Computed values

Formula	Space group	Method	Result
MgCu5	P-62m	DFT-HSE06	conventional cell volume 78.22 Å³; number of formula units Z 1
SnMgGe2N4	Cm	DFT-PBEsol	conventional cell volume (Z = 2) 213.2 Å³; volume per atom 13.32 Å³
KAs3O4Cl2	P1	r2SCANh	unit-cell volume (10 atoms) 231.8 Å³; volume per atom 23.18 Å³
B5NP4	R3m	GFN1-xTB (tight binding)	volume of the unit cell (hexagonal axes) 323.6 Å³; number of formula units Z 3; volume per atom 10.79 Å³
CuMoO4-III	P-1	DFT-r2SCAN	unit cell volume (Z = 2) 133.6 Å³; volume per atom 11.13 Å³
TaW	Fd-3m	optPBE-vdW	unit-cell volume (16 atoms) 273.8 Å³
LiVCoAl	F-43m	DFT-r2SCAN	volume of the conventional unit cell (16 atoms) 187.5 Å³
Li3CrO4Cl	P4/nmm	DFT-r2SCAN	volume of the unit cell (Z = 2) 215.3 Å³
BaV6O16	P-1	r2SCAN+U	cell volume V 1030 Å³; number of formula units Z 3
Pt2NiAl	P4/mmm	DFT-PBE	unit-cell volume (4 atoms) 55.44 Å³
Li6O2(O2)	P-3m1	DFT-r2SCAN	unit cell volume (Z = 1) 83.90 Å³
KTlTa2O6	Fm-3m	DFT-r2SCAN	unit cell volume (40 atoms) 519.2 Å³
RbBaNiH6	F-43m	DFT-r2SCAN	volume of the conventional unit cell (Z = 4) 506.2 Å³; volume per atom 14.06 Å³
AlB2N3	Cm	DFT (LDA)	unit cell volume 105.0 Å³; number of formula units Z 2
Pd2Pt3Ga	P6_3/mcm	DFT-PBEsol	volume of the unit cell 176.0 Å³; number of formula units Z 2
AgHg2InS4	I-42m	DFT-r2SCAN	volume of the conventional unit cell 405.1 Å³; number of formula units Z 2
Co3AgPd2Sb6	R-3	r2SCAN+rVV10	unit cell volume (hexagonal axes, Z = 3) 671.9 Å³; volume per atom 18.66 Å³
Ta2TiMo9	Immm	DFT-PBEsol	unit-cell volume (24 atoms) 374.9 Å³
Cs2NiO2	I4/mmm	BEEF-vdW	volume of the unit cell (10 atoms) 284.1 Å³
La3Y2GaO9	P3m1	DFT-PBEsol	unit-cell volume 211.1 Å³; number of formula units Z 1
SrNb6O16	Amm2	r2SCAN+rVV10	unit-cell volume 589.4 Å³; number of formula units Z 2
Y3Ga3Zn2N2	R-3m	PET-OMat-S (machine-learned potential)	unit cell volume (hexagonal axes, 60 atoms) 1179 Å³
Rh3Al5	P-6m2	DFT (LDA)	conventional cell volume 113.5 Å³; number of atoms in the cell 8
PtNi2Al3	P-3m1	EAM (force field)	unit-cell volume 162.9 Å³; number of atoms in the cell 12
SnNI	P4/nmm	r2SCAN+D3(BJ)	unit cell volume (Z = 2) 136.9 Å³
Ba2PdSn6	P-3m1	DFT-r2SCAN	cell volume V 262.7 Å³; number of formula units Z 1
InGa2BN4	P3m1	DFT-r2SCAN	cell volume (8 atoms) 88.30 Å³
YPt2Si2	P4/nmm	DFT-PBE	unit-cell volume (10 atoms) 174.1 Å³
TaNbO4	Cmmm	AM05	unit cell volume (12 atoms) 140.2 Å³
ScIr2	P6_3/mmc	DFT-r2SCAN	volume of the conventional unit cell 198.1 Å³; number of atoms in the cell 12; volume per atom 16.51 Å³
OsOF5	Pnma	r2SCAN+rVV10	unit-cell volume 365.4 Å³; number of atoms in the cell 28; volume per atom 13.05 Å³
MgSrCu2	P6_3/mmc	DFT-r2SCAN	volume of the unit cell 183.8 Å³; number of atoms in the cell 8